Calculated properties

Q: What does MS-PBEl give for Mn2Ni3 (R-3m) (remark: doubtful; another spin order may be lower)?
A: The net moment is 4.31 μB/formula unit.

Task: estimate the DFT-PBE result for orthorhombic SmRhBi (Pnma) (remark: 4f moments left out).
Answer: net moment 0.00 μB/formula unit